{"formula": "TiNb3S6Se2", "sg": "R-3m, rhombohedral", "xc": "WC", "density of states within about 0.4 eV of the Fermi level [states/eV per atom]": 0.511}
{"formula": "In5AlN3P3", "sg": "P3m1, trigonal", "case": "+5.4% shear strain between [0001] and [1-100]", "xc": "HSE12s", "density of states within about 0.4 eV of the Fermi level [states/eV per atom]": 0.038, "energy relative to the unstrained cell [meV/atom]": 6.252, "shear stress [GPa]": 1.932}
{"formula": "NbWMo2Se8", "sg": "Imm2, orthorhombic", "case": "neutral Mo antisite on the Se site (site 4 of 4), 24-atom cell", "xc": "HLE17", "density of states within about 0.4 eV of the Fermi level [states/eV per atom]": 0.217}
{"formula": "FeCo2PdNi4", "sg": "P-4m2, tetragonal", "case": "neutral Fe antisite on the Pd site, 32-atom cell", "xc": "r2SCAN+rVV10", "density of states within about 0.4 eV of the Fermi level [states/eV per atom]": 0.810, "spin polarisation near the Fermi level [%]": -66.03, "net spin moment of the cell [μB]": 41.99, "largest spin moment on one atom [μB]": 3.098}
{"formula": "Hf6PtSn", "sg": "R-3, rhombohedral", "xc": "r2SCAN-L", "density of states within about 0.4 eV of the Fermi level [states/eV per atom]": 0.950}
{"formula": "CaMgNiGe2", "sg": "I-4m2", "case": "Sr substituting for Ca, 1 in 5", "xc": "WC", "density of states within about 0.4 eV of the Fermi level [states/eV per atom]": 0.506}
{"formula": "ordered Zr2PtZn0.75Hg0.25", "sg": "Immm, orthorhombic", "case": "-1.5% biaxial strain in the (001) plane", "xc": "GGA-PBEsol", "density of states within about 0.4 eV of the Fermi level [states/eV per atom]": 0.989, "energy relative to the unstrained cell [meV/atom]": 1.809, "mean in-plane stress, positive in tension [GPa]": -1.202}
{"formula": "NiCo2S4", "sg": "I41/amd, tetragonal", "case": "substitutional In impurity at the Ni site, 1 in 4", "xc": "GGA-PBEsol", "density of states within about 0.4 eV of the Fermi level [states/eV per atom]": 0.505}